First-principles data

Pb₂Pt [Fm3̄m] | SCAN | conventional cell volume (12 atoms): 299.7 Å³
Bi₂OS₂ [P4/nmm] | HSE06+D3 | volume of the conventional unit cell: 208.3 Å³ | number of atoms in the cell: 10
AlSb₂Ti₅ [I4/mcm] | r²SCAN | unit cell volume (Z = 4): 569.6 Å³
InLa₆Se₈ [Fm3̄m] | GGA-PBEsol | unit cell volume (60 atoms): 1731 Å³